{"formula": "Sc6C2PS3", "sg": "C2/m", "xc": "r2SCAN", "44 component of the elastic stiffness tensor in Voigt notation [GPa]": 87.2, "55 component of the elastic stiffness tensor in Voigt notation [GPa]": 89.0, "66 component of the elastic stiffness tensor in Voigt notation [GPa]": 90.0, "15 component of the elastic stiffness tensor in Voigt notation [GPa]": -12.1, "25 component of the elastic stiffness tensor in Voigt notation [GPa]": 13.1, "35 component of the elastic stiffness tensor in Voigt notation [GPa]": 0.2}
{"formula": "Mg2Cd3S5", "sg": "R-3m", "case": "-1% biaxial strain in the (10-10) plane", "xc": "HSE06", "computed Eg [eV]": 2.04}
{"formula": "BaAl2Se4", "sg": "I422", "xc": "r2SCAN+rVV10", "nearest-neighbour Al–Se distance [Å]": 2.40, "nearest-neighbour Ba–Se distance [Å]": 3.39}
{"formula": "Cd3ZnS4", "sg": "P-43m", "case": "v_Zn", "xc": "r2SCAN with HSE06 band edges", "remark": "further charges may be stable", "zero-phonon transition energy for electron capture by the q = -1 defect [eV]": 1.17, "reorganization energy for electron capture by the q = -1 defect [eV]": 0.60, "avg. phonon energy (e⁻ capture at q = -1) [meV]": 17, "lower limit on the Huang–Rhys factor for electron capture by a center of charge -1": 35.3, "configuration-coordinate crossing-point barrier for electron capture by the -1 charge state [eV]": 0.14, "vertical emission energy for radiative electron capture by the -1 state [eV]": 0.57}
{"formula": "SnTeSe4", "sg": "C2/m", "xc": "HSE06 + spin-orbit coupling", "σ/τ (undoped, 300 K) [×10¹⁸ per Ω m s]": 0.00023, "σ/τ (undoped, 600 K) [×10¹⁸ per Ω m s]": 0.070, "σ/τ (undoped, 900 K) [×10¹⁸ per Ω m s]": 0.65}
{"formula": "La2Cu3Zn2", "sg": "C2/m", "xc": "r2SCAN", "CIELAB lightness L*": 82, "redness (a*)": 0.00, "b* value": 5, "C*ab": 5}
{"formula": "V5Mn4Fe", "sg": "P4/mmm", "xc": "r2SCAN", "intraband plasma frequency [eV]": 4.14, "Fermi-surface rms average of vF [×10⁵ m/s]": 3.65, "product of resistivity and mean free path [×10⁻¹⁶ Ω m²]": 12.4, "lowest plasma frequency ωp [eV]": 4.09, "maximum plasma frequency [eV]": 4.24, "figure of merit ρλ along the optimal transport axis [×10⁻¹⁶ Ω m²]": 12.3}
{"formula": "PtTiS4", "sg": "P2/m", "xc": "r2SCAN+rVV10", "DOS effective mass m*_DOS (holes) [m_e]": 1.4, "300 K effective density of valence-band states NV [cm⁻³]": 4.1e+19, "splitting of the top two valence bands [eV]": 0.08}
{"formula": "LaCoIrO6", "sg": "P312", "xc": "HSE06", "computed Eg [eV]": 1.69}
{"formula": "PbPd2O4", "sg": "I41/a", "xc": "r2SCAN", "elastic shear modulus [GPa]": 52.5, "elastic modulus [GPa]": 138, "lateral contraction ratio ν": 0.32, "ρ [g cm⁻³]": 9.40, "incompressibility K [GPa]": 127, "universal elastic anisotropy index": 0.85}
{"formula": "Ba4Al5", "sg": "P63/mmc", "case": "(10-10) surface, ending in Al over half a plane of Ba and Ba2Al2", "xc": "r2SCAN", "vertical relaxation of surface aluminum (negative towards the centre of the slab) [Å]": -0.09}
{"formula": "ZrNb2V9", "sg": "R-3m", "xc": "r2SCAN", "Zr 4d electron count per atom (filled states)": 3.0, "occupied Zr 4d band center relative to the Fermi level [eV]": -1.41, "Nb 4d electron count per atom (filled states)": 4.3, "occupied Nb 4d band center relative to the Fermi level [eV]": -1.46, "V 3d electron count per atom (filled states)": 4.0, "occupied V 3d band center relative to the Fermi level [eV]": -1.31}